[PBEsol] ordered HgSe0.5S0.5 (P-4m2, no. 115), superlattice, 2/2 stacking: D_calc = 7.809 g/cm^3, average nearest-neighbor distance ⟨dNN⟩ = 2.595 angstrom, length of lattice vector a = 4.256 angstrom, length of lattice vector c = 12.02 angstrom, mean bond length at the Se site for 4-fold coordination = 2.651 angstrom, mean bond length at the S site for 4-fold coordination = 2.561 angstrom
[r²SCAN+U] B2K2O6U (R-3m, no. 166): E_hull = 19 meV per atom, D_calc = 4.60 g/cm^3
[r²SCAN+rVV10] AgAsIn2Te2(110) surface (Cc, no. 9): E_surf = 0.50 J m-2
[r2SCAN] La3Ni2Zn9 (Immm): mean Bader atomic volume of lanthanum = 22.3 Å³, mean Bader atomic volume of nickel = 16.4 Å³, mean Bader atomic volume of zinc = 17.6 Å³
[HSE06] ClFO6Sc2Se2 (Pm, no. 6): calculated Eg = 5.61 eV
[r²SCAN+U] GeVO4 (Cmmm), at 600 K: lattice contribution to the thermal conductivity along a within one grain of size 100 nm = 7.3 W/m·K, κL along b in a single 100 nm grain = 9.2 W/m·K, intragranular κ_lat along the c axis (grain size 100 nm) = 12 W/m·K
[r2SCAN] La3Mg3PdIn2 (P-62m): Vzz(La) = 9.06 ×10²¹ V/m², La quadrupolar asymmetry parameter ηQ = 0.14, La NQCC (absolute value) = 45.2 MHz, La NQR frequency ν_NQR (highest line) = 9.66 MHz, Vzz(Mg) = 0.28 ×10²¹ V/m², Mg quadrupolar asymmetry parameter ηQ = 0.24
[PBEsol] Li3NbSe3Te (R3m, no. 160): E_form = -0.87 eV atom⁻¹
[r²SCAN+U] F4MnSr (I41/a, no. 88): conduction-band effective mass parallel to the ab plane = 0.55 m_0, electron m* (∥ c) = 0.56 m_0
[r2SCAN] kesterite Ag2GeS4Zn (I-4, no. 82): Eb (hydrogenic donor) = 32.0 meV, effective Bohr radius of a hydrogenic donor = 24.5 angstrom, static permittivity εs in the screened Coulomb potential of a point charge = 9.2
[r²SCAN+rVV10] BaCa2Te3 (P-3m1, no. 164), temperature: 600 K: frequency below which phonons contribute 50% of κL in 100 nm grains = 55 1/cm, frequency below which phonons contribute 90% of κL in 100 nm grains = 93 1/cm
[r²SCAN+D3(BJ)+SOC] Ge2NbRu3 (P4/mmm, no. 123): E_form = -0.28 eV atom⁻¹
[r²SCAN+U] CaF9Ni2Rb3 (P-3m1, no. 164): mean Bader atomic volume of rubidium = 22.6 Å³, mean Bader atomic volume of calcium = 11.1 Å³, mean Bader atomic volume of nickel = 8.8 Å³, mean Bader atomic volume of fluorine = 13.8 Å³
[r²SCAN+rVV10] K2HgO2 (001) (I4/mmm) covered by PdSe (001) (P42/mbc): interface separation energy = 0.704 J m-2, smallest cross-interface atomic separation = 2.04 angstrom, potential step due to the interface dipole = 3.11 eV
[HSE06] InGaZnO4 (P2/m), Al on Ga's site next to N on O's site, an ordered alloy: complex binding energy (EF at midgap, isolated defects minus complex) = -0.14 eV, complex binding energy (EF at the CBM, isolated defects minus complex) = -0.26 eV, complex binding energy (neutral pair from neutral constituents, isolated defects minus complex) = -0.14 eV
[r²SCAN+rVV10] Sr4RhCuZn2 (P-6m2): reflectance at 450 nm = 53 %, reflectance at 550 nm = 56 %, reflectance at 633 nm = 59 %, reflectance at 650 nm = 61 %
[MACE-MPA-0 (machine-learned potential)] OS7Ti4 (P1, no. 1) (remark: doubtful): lowest optical phonon frequency at Γ (imaginary shown as negative) = 50.64 1/cm
[r²SCAN+rVV10] IMo3Se3 (R-3, no. 148) (remark: without scattering by electrons; metallic, and in good metals electrons carry most of the heat; the lattice part leaves out scattering by electrons, so may be too high): phononic thermal conductivity κph parallel to the crystallographic a axis at room temperature from the BTE at the r2SCAN level = 4.05 W/m·K, r2SCAN lattice thermal conductivity κL in the b direction at room temperature from the phonon Boltzmann equation = 4.05 W/m·K, lattice thermal conductivity along [001] at room temperature obtained by solving the BTE with r2SCAN force constants = 4.23 W/m·K, average lattice thermal conductivity κL at room temperature without isotope scattering (Boltzmann transport equation, r2SCAN) = 4.14 W/m·K, maximum directional lattice thermal conductivity at room temperature from the Boltzmann transport equation with r2SCAN = 4.23 W/m·K
[r²SCAN+rVV10 with HSE06 band edges] GeO2 (10-11) (P3121)/LuN (100) (Fm-3m) heterointerface: band offset VBM(GeO2) − VBM(LuN) = -3.13 eV, band offset CBM(GeO2) − CBM(LuN) = 1.23 eV
[r²SCAN+U shifted to the HSE06 gap] B2CeClO4 (P-1, no. 2): E_onset (direct absorption, α = 1/μm) = 6.58 eV, calculated absorption onset relative to the band gap = 1.99 eV, E_onset (direct absorption, α = 10/μm) = 7.53 eV, direct absorption coefficient at 589 nm = 0.00 per μm, theoretical maximum power conversion efficiency of a 0.5 μm thick solar cell from direct absorption = 0.0 %
[r²SCAN with spin–orbit coupling] barium tetraborate (BaB4O7) (Pnma, no. 62), conduction-band electrons: Seebeck coefficient S at T = 600 K and doping concentration 1e+18 cm⁻³ = -703 μV K⁻¹, Seebeck coefficient S at T = 600 K and doping concentration 1e+19 cm⁻³ = -505 μV K⁻¹, Seebeck coefficient S at T = 600 K and doping concentration 1e+20 cm⁻³ = -308 μV K⁻¹, Seebeck coefficient S at T = 600 K and doping concentration 1e+21 cm⁻³ = -120 μV K⁻¹
[r²SCAN+rVV10] ordered Rb0.5Li0.5MgI3 (P-31m, no. 162): D_calc = 3.80 g/cm^3, E_hull (compound itself excluded from the hull) = 27 meV per atom, E_coh = 2.81 eV atom⁻¹
[r²SCAN+U+rVV10] Cl6RbTlW (P-31c, no. 163): E_hull = 97 meV per atom, D_calc = 4.08 g/cm^3
[r2SCAN] BaNiSn (P21/c, no. 14): Vzz(Ba) = 3.76 ×10²¹ V/m², Ba quadrupolar asymmetry parameter ηQ = 0.84, Ba NQCC (absolute value) = 21.5 MHz, Ba NQR frequency ν_NQR (highest line) = 11.9 MHz, Vzz(Ni) = 2.78 ×10²¹ V/m², Ni quadrupolar asymmetry parameter ηQ = 0.85
[r2SCAN] Al3LaNi (Pnma, no. 62): resistivity × MFP, worst axis = 43.2 ×10⁻¹⁶ Ω m²
[r²SCAN+U] FeMgO5P (Cc, no. 9): Vzz(P) = -0.77 ×10²¹ V/m², P quadrupolar asymmetry parameter ηQ = 0.71
[r2SCAN] NiS2Se3Y6 (C2/m, no. 12): Y 4d orbital occupancy per atom = 2.1, Ni 3d orbital occupancy per atom = 8.8, DOS-weighted average of E − EF over occupied Ni 3d states = -2.13 eV, Se 4p orbital occupancy per atom = 4.7, DOS-weighted average of E − EF over occupied Se 4p states = -4.62 eV, S 3p orbital occupancy per atom = 4.7
[PBEsol] Ag2Ba2F2SeTe (P4mm, no. 99), under biaxial strain of +3% in the (100) plane: volume per atom = 23.6 A^3/atom
[r²SCAN with HSE06 band edges] Ca4GeN4 (P21/c, no. 14), V(Ge), growth conditions giving the lowest defect formation energy: formation energy with the Fermi level at midgap = 3.48 eV
[r2SCAN] SrY4In5 (P4/mmm): unscreened Drude plasma frequency ħω_p = 3.56 eV, minimum unscreened plasma energy over polarizations = 2.69 eV, lowest-energy plasmon = 12.07 eV, −ε1/ε2 at 633 nm = 0.20, αs (opaque sample) = 40 %, visible light transmittance of a 10 nm film = 21 %
[r2SCAN] Mg2Be3(PO4)3(OH)·6H2O (P63, no. 173): Vzz(Be) = 0.24 ×10²¹ V/m², Be quadrupolar asymmetry parameter ηQ = 0.17, Be NQCC (absolute value) = 0.305 MHz, Be NQR frequency ν_NQR (highest line) = 0.153 MHz, Vzz(P) = -1.21 ×10²¹ V/m², P quadrupolar asymmetry parameter ηQ = 0.71
[r²SCAN+rVV10] Cs2MgNp2S6 (C2/m, no. 12): minimum magnesium–sulfur bond distance d_min = 2.67 angstrom, minimum neptunium–sulfur bond distance d_min = 2.70 angstrom, minimum cesium–sulfur bond distance d_min = 3.47 angstrom